Formula	Symmetry	Method	Result
orthorhombic Sr4Sb2S	Cmce	r2SCAN+rVV10	electric field gradient Vzz at Sb -7.67 ×10²¹ V/m²; ηQ(Sb) 0.63; absolute value of eQV_zz/h at the antimony nucleus 101 MHz; highest NQR transition frequency for Sb 28.3 MHz; electric field gradient Vzz at S 3.59 ×10²¹ V/m²; ηQ(S) 0.57
tetragonal LiLa2Rh4As3 (lithium lanthanum rhodium arsenide)	P-4m2	r2SCAN	electric field gradient Vzz at Li 0.08 ×10²¹ V/m²; ηQ(Li) 0.00; absolute value of eQV_zz/h at the lithium nucleus 0.074 MHz; highest NQR transition frequency for Li 0.037 MHz; electric field gradient Vzz at La -5.56 ×10²¹ V/m²; ηQ(La) 0.12